Computed values

Within r²SCAN+rVV10, BaMg2PbSn (space group P4/nmm) is found to have a crystallographic density D_x of 5.69 g cm⁻³, a decomposition energy (negative if stable) of 17 meV/atom, a cohesive energy of 3.03 eV/atom and a DOS at the Fermi level of 0.30 per eV per atom.
tetragonal Ag₂NiF₄ (space group I4/mmm) was studied in r²SCAN+rVV10, where its crystallographic density D_x equals 6.34 g cm⁻³, its decomposition energy (negative if stable) equals 43 meV/atom and its cohesive energy equals 3.72 eV/atom.
Within r2SCAN meta-GGA, tetragonal CuAsO₄ (space group P4₂/m) is found to have a crystallographic density D_x of 4.28 g cm⁻³, a decomposition energy (negative if stable) of 111 meV/atom and a cohesive energy of 3.93 eV/atom.
Nd3LuN4 (space group P4/mmm) was studied in r2SCAN meta-GGA, where its crystallographic density D_x equals 8.45 g cm⁻³ and its decomposition energy (negative if stable) equals 55 meV/atom.
Within r2SCAN meta-GGA, rhombohedral Ce₂FeRu₃ (space group R-3m) is found to have a crystallographic density D_x of 10.11 g cm⁻³, a decomposition energy (negative if stable) of 58 meV/atom, a cohesive energy of 5.53 eV/atom and a DOS at the Fermi level of 0.82 per eV per atom.
In experiments on Tl2Sn2S5 (C2/c), the density is 5.73 g/cm³ (monoclinic, calculated from lattice parameters, X-ray). Within DFT (PBE), monoclinic Tl₂Sn₂S₅ (space group C2/c) is found to have a crystallographic density D_x of 4.84 g cm⁻³, a decomposition energy (negative if stable) of 46 meV/atom and a cohesive energy of 3.20 eV/atom.
hexagonal LiCo₃B₂ (space group P6/mmm) was studied in DFT (PBE), where its crystallographic density D_x equals 5.66 g cm⁻³, its decomposition energy (negative if stable) equals 86 meV/atom, its cohesive energy equals 5.04 eV/atom and its DOS at the Fermi level equals 0.66 per eV per atom.
Within r2SCAN meta-GGA, tetragonal SrCaBi (space group I4/mmm) is found to have a crystallographic density D_x of 5.15 g cm⁻³, a decomposition energy (negative if stable) of -45 meV/atom and a cohesive energy of 3.05 eV/atom.
Within r2SCAN meta-GGA, Hf2CBi (space group P63/mmc) is found to have a crystallographic density D_x of 13.23 g cm⁻³, a decomposition energy (negative if stable) of 28 meV/atom, a cohesive energy of 6.32 eV/atom and a DOS at the Fermi level of 0.41 per eV per atom.
Within r2SCAN meta-GGA, cubic Co₄GaS₈ (space group F-43m) is found to have a crystallographic density D_x of 4.31 g cm⁻³, a decomposition energy (negative if stable) of 42 meV/atom, a cohesive energy of 4.01 eV/atom and a DOS at the Fermi level of 0.77 per eV per atom.
Experimentally, Fe2O3 (R-3c) has a density of 5200 kg/m³ (hematite, 293 K) and a cohesive energy of 5.04 eV per atom (heats of formation). Within r²SCAN+rVV10, alpha-iron(III) oxide (space group R-3c) is found to have a crystallographic density D_x of 5.37 g cm⁻³, a decomposition energy (negative if stable) of -89 meV/atom and a cohesive energy of 5.41 eV/atom.
monoclinic Ca₂Mn₃O₈ (space group C2/m) was studied in r²SCAN+rVV10, where its crystallographic density D_x equals 4.20 g cm⁻³, its decomposition energy (negative if stable) equals -26 meV/atom and its cohesive energy equals 5.47 eV/atom.
Within r2SCAN meta-GGA, monoclinic Li₂Pd₃O₇ (space group C2/m) is found to have a crystallographic density D_x of 5.69 g cm⁻³, a decomposition energy (negative if stable) of 64 meV/atom and a cohesive energy of 3.85 eV/atom.
orthorhombic CdCoVO₄ (space group Imma) was studied in r2SCAN meta-GGA, where its crystallographic density D_x equals 5.85 g cm⁻³ and its cohesive energy equals 4.92 eV/atom.
Within r2SCAN meta-GGA, LuRhIn (space group Pnma) is found to have a crystallographic density D_x of 10.73 g cm⁻³, a cohesive energy of 4.87 eV/atom and a DOS at the Fermi level of 0.43 per eV per atom.
triclinic CsHTe·H₂O (space group P1) was studied in r2SCAN meta-GGA, where its crystallographic density D_x equals 3.22 g cm⁻³, its decomposition energy (negative if stable) equals 38 meV/atom and its cohesive energy equals 2.98 eV/atom.
tetragonal NaAg₂LuF₈ (space group I422) was studied in r2SCAN meta-GGA, where its crystallographic density D_x equals 5.91 g cm⁻³, its decomposition energy (negative if stable) equals 1 meV/atom and its cohesive energy equals 4.15 eV/atom.
In experiments on SnO2 (P42/mnm), the density is 7 g/cm³ (288 to 298 K) and the cohesive energy is 1381.1 kJ/mol, or 4.7714 eV per atom (enthalpy of atomisation at 298.15 K). Within r2SCAN meta-GGA, SnO2 (space group C2/m) is found to have a crystallographic density D_x of 6.53 g cm⁻³, a decomposition energy (negative if stable) of 67 meV/atom and a cohesive energy of 4.78 eV/atom.
tetragonal Y₂Sc₂Ge₂C (space group I4/mmm) was studied in DFT (PBEsol), where its crystallographic density D_x equals 5.00 g cm⁻³ and its DOS at the Fermi level equals 0.10 per eV per atom.
monoclinic AlReO₄ (space group C2/m) was studied in DFT (PBE), where its crystallographic density D_x equals 7.68 g cm⁻³, its decomposition energy (negative if stable) equals 28 meV/atom, its cohesive energy equals 6.10 eV/atom and its DOS at the Fermi level equals 0.24 per eV per atom.
monoclinic K₂CuFeI₆ (space group P2₁/c) was studied in r²SCAN+rVV10, where its crystallographic density D_x equals 4.73 g cm⁻³ and its cohesive energy equals 2.74 eV/atom.
Experimentally, TaS2 (hexagonal) has a density of 6.86 g/cm³ (298 K). Within rev-vdW-DF2, hexagonal tantalum disulfide (TaS₂) (space group P6₃mc) is found to have a crystallographic density D_x of 6.97 g cm⁻³, a decomposition energy (negative if stable) of 25 meV/atom and a DOS at the Fermi level of 0.51 per eV per atom.
Within r2SCAN meta-GGA, trigonal K₃AlSb₂O₆ (space group P-3m1) is found to have a crystallographic density D_x of 4.15 g cm⁻³, a decomposition energy (negative if stable) of 112 meV/atom and a cohesive energy of 4.28 eV/atom.
Within DFT (PBEsol), trigonal ZrTiTlC (space group P-3m1) is found to have a crystallographic density D_x of 8.93 g cm⁻³ and a DOS at the Fermi level of 0.30 per eV per atom.
tetragonal KBaCaTaO₅ (space group P4/nmm) was studied in DFT (PBE), where its crystallographic density D_x equals 5.40 g cm⁻³, its decomposition energy (negative if stable) equals 175 meV/atom and its cohesive energy equals 5.76 eV/atom.
Within r2SCAN meta-GGA, tetragonal KAg₂SbS₄ (space group I-42m) is found to have a crystallographic density D_x of 4.13 g cm⁻³ and a decomposition energy (negative if stable) of -6 meV/atom.
monoclinic Cs₂NiSbAs (space group P2₁/m) was studied in r2SCAN meta-GGA, where its crystallographic density D_x equals 4.92 g cm⁻³, its decomposition energy (negative if stable) equals 37 meV/atom and its cohesive energy equals 2.79 eV/atom.
BaSrB4C4 (space group I422) was studied in r2SCAN meta-GGA, where its crystallographic density D_x equals 4.15 g cm⁻³ and its cohesive energy equals 6.23 eV/atom.
Pd6PtCd2Tl (space group Cmmm) (no spin) was studied in r2SCAN meta-GGA, where its crystallographic density D_x equals 12.79 g cm⁻³, its cohesive energy equals 3.72 eV/atom and its DOS at the Fermi level equals 0.74 per eV per atom.
Ba4Pt7Si2 (space group R-3m) was studied in r2SCAN meta-GGA, where its crystallographic density D_x equals 11.09 g cm⁻³, its decomposition energy (negative if stable) equals 7 meV/atom, its cohesive energy equals 5.33 eV/atom and its DOS at the Fermi level equals 0.44 per eV per atom.
Within r2SCAN meta-GGA, hexagonal Hf₆Ti₂P (space group P-62m) (non-spin-polarized) is found to have a crystallographic density D_x of 11.10 g cm⁻³, a cohesive energy of 5.97 eV/atom and a DOS at the Fermi level of 0.77 per eV per atom.
Within r²SCAN+rVV10, tetragonal Cs₂Mn₄SnSb₂ (space group I4/mmm) is found to have a crystallographic density D_x of 5.38 g cm⁻³, a decomposition energy (negative if stable) of 59 meV/atom and a cohesive energy of 3.04 eV/atom.